Computed values

| Formula | Symmetry | Method | Net moment per formula unit [μB] |
|---|---|---|---|
| potassium manganate (K2MnO4) | Pnma | r²SCAN+U | 1.00 |